KLa3S2F6 [P4mm, tetragonal]
functional: HSE06
calculated least direct gap: 2.31 eV

barium bismuth vanadium oxide (Ba2BiV3O11) [P21/c, monoclinic]
functional: r2SCAN
calculated least direct gap: 3.48 eV
calculated band gap with spin-orbit coupling: 3.21 eV

BaHf4N6 [Cmcm]
functional: HSE06
calculated least direct gap: 1.20 eV

Bi4Ge5IrO18 [Pm, monoclinic]
functional: HSE06
calculated least direct gap: 2.43 eV